Calculated properties

PBE+D3 run on cubic SnZn4SiO8 (F-43m) finished: unit cell volume = 617.1 Å³, number of formula units Z = 4
PET-OMat-S (machine-learned potential) run on Nb2Ti3N5 (I4/mmm) finished: unit cell volume (20 atoms) = 205.1 Å³, volume per atom = 10.26 Å³
DFT-PBEsol run on Hg4SeTe3 (P3m1) finished: unit cell volume = 265.7 Å³, number of formula units Z = 1
DFT (r2SCAN) run on kyawthuite (BiSbO4) finished: conventional cell volume = 315.4 Å³, number of formula units Z = 4
DFT (r2SCAN) run on tetragonal Fe2Mn3As2S (I4/mmm) finished: conventional cell volume (16 atoms) = 247.5 Å³, volume per atom = 15.47 Å³
DFT (r2SCAN) run on trigonal ZnLi2Se2 (P3m1) finished: unit-cell volume = 95.60 Å³, number of formula units Z = 1, volume per atom = 19.12 Å³
DFT (r2SCAN) run on tetragonal GaK4Br5 (I4) finished: unit-cell volume = 705.3 Å³, number of formula units Z = 2, volume per atom = 35.27 Å³
DFT-PBEsol run on wurtzite MgTe finished: volume of the unit cell = 133.6 Å³, number of formula units Z = 2
rev-vdW-DF2 run on rhombohedral BiSrBaBr (R-3m) finished: unit cell volume (hexagonal axes, Z = 6) = 1037 Å³
MS-PBEl run on orthorhombic V2Hf2C3N (Pmmm) finished: unit cell volume (8 atoms) = 86.28 Å³, volume per atom = 10.78 Å³
AM05 run on cubic CuLi2Ge (F-43m) finished: unit cell volume = 206.3 Å³, number of formula units Z = 4, volume per atom = 12.89 Å³
MACE-MPA-0 (machine-learned potential) run on rhombohedral AgGdS2 (R3m) finished: unit cell volume (hexagonal axes, 12 atoms) = 319.4 Å³